{"compound": "zinc-blende InP", "space_group": "F-43m", "system": "N on P's site next to Si on In's site", "method": "HSE", "remark": "shallow levels aren't counted", "charge state with the lowest formation energy at every E_F in the gap [e]": 1}
{"compound": "La6Ni2Rh", "space_group": "P21/c", "method": "r²SCAN", "nickel electric field gradient (V_zz) [×10²¹ V/m²]": -6.37, "asymmetry parameter η of the Ni EFG tensor": 0.41, "magnitude of the Ni quadrupole coupling constant [MHz]": 25.0, "maximum nickel nuclear quadrupole resonance (NQR) frequency [MHz]": 12.8, "rhodium electric field gradient (V_zz) [×10²¹ V/m²]": 4.85, "asymmetry parameter η of the Rh EFG tensor": 0.64}
{"compound": "IrRh2Ta3", "space_group": "P4/mmm", "method": "PET-MAD-S 1.6 (machine-learned potential)", "lowest zone-center optical phonon frequency (negative if imaginary) [cm-1]": 57.24}
{"compound": "Ba4Bi2O", "space_group": "I4mm", "system": "CB electrons", "method": "r2SCAN + SOC", "remark": "The undoped crystal's own electrons and holes change the coefficient by 10 μV/K or more up to 10¹⁸ per cm³ at 600 K and up to 10¹⁹ at 900 K, and the second set's often at heavier doping and lower temperature too. Those values hang on the gap, and on giving electrons and holes the same relaxation time. r2SCAN usually makes a gap too narrow. HSE06 gives these bands a gap of 0.49 eV", "Seebeck coefficient S at T = 900 K and doping concentration 1e+18 cm⁻³ [μV K⁻¹]": -30, "Seebeck coefficient S at T = 900 K and doping concentration 1e+19 cm⁻³ [μV K⁻¹]": -253, "Seebeck coefficient S at T = 900 K and doping concentration 1e+20 cm⁻³ [μV K⁻¹]": -165, "Seebeck coefficient S at T = 900 K and doping concentration 1e+21 cm⁻³ [μV K⁻¹]": -97}
{"compound": "C14 HfAl2", "space_group": "P63/mmc", "method": "r²SCAN", "shear modulus [GPa]": 101, "modulus of elasticity in tension [GPa]": 240, "Poisson ratio": 0.19, "mass per unit volume [g/cm3]": 7.53, "bulk modulus [GPa]": 128, "universal anisotropy index (5G_V/G_R + K_V/K_R − 6)": 0.02, "expt.": "density = 7.532 g/cm³ (X-ray)"}
{"compound": "tetradymite-type Sb2SeTe2", "space_group": "R-3m", "method": "r2SCAN+rVV10 shifted to the HSE06 gap", "static index of refraction (electronic only)": 5.40, "electronic dielectric constant": 29.2, "589 nm refractive index": 5.85, "birefringence in the long-wavelength limit": 0.554, "birefringence at 589 nm": 1.667, "photon energy hν at the 1 per micron onset of direct absorption [eV]": 0.72}
{"compound": "O8Pt3Sr2", "space_group": "R-3m", "system": "at 300 K", "method": "r²SCAN", "frequency below which phonons contribute 50% of κ_L [cm-1]": 61, "frequency below which phonons contribute 90% of κ_L [cm-1]": 169}
{"compound": "Al2As4Ba2Ca", "space_group": "C2/m", "system": "Si atom occupying an Al lattice site", "method": "r2SCAN+rVV10 with HSE06 band edges", "(+/0) thermodynamic transition level above the valence band edge [eV]": 0.82, "donor ionization energy (+/0) [eV]": 0.02}